{"formula": "Cu10AlPt", "sg": "P-62m, No. 189", "xc": "vdW-DF-cx", "unit cell volume [Å³]": 142.4, "number of atoms in the cell": 12}
{"formula": "GaAlNP", "sg": "P3m1", "xc": "r2SCAN-L", "conventional cell volume (8 atoms) [Å³]": 121.7}
{"formula": "Li3SbS4", "sg": "I-43m", "xc": "r2SCAN", "unit cell volume [Å³]": 319.8, "number of formula units Z": 2, "volume per atom [Å³]": 19.99}
{"formula": "SrZnOS", "sg": "P63mc", "xc": "r2SCAN+rVV10", "unit-cell volume (8 atoms) [Å³]": 151.4}